DFT results

LaCmCl6 in P-6, no. 174 by PBEsol+U -> highest spin moment of any atom 6.856 μ_B
Rb2AuBi in Cmcm, elements: metals by r2SCAN+rVV10 -> lowest antisite pair formation energy 0.97 eV
BaIn2O4 (barium indium oxide) in P2_1/m, no. 11, N dopant on an O site, crystallographic site 2e, x/a = 0.15, y/b = 0.25, z/c = 0.07 by r2SCAN with HSE06 band edges (remark: further charges may be stable) -> 300 K emission peak width (FWHM) for capture of a CBM electron by the 0 charge state 0.57 eV
Hf-Fe-Ru compound Hf5Fe4Ru in P4/mmm, no. 123 by DFT-r2SCAN -> average volume per atom 16 Å3/atom